Formula  Symmetry  System  Theory  Bandgap from single-shot GW on top of HSE06 [eV]  Minimum spin-conserving direct band gap (HSE06+G0W0) [eV]  Spin splitting of the conduction band edge (HSE06+G0W0) [eV]  Valence band edge spin splitting (HSE06+G0W0) [eV]
tetragonal Ag2MnS4Si  I-4  start: HSE06  G0W0 from HSE06  3.38  3.52  0.00  0.00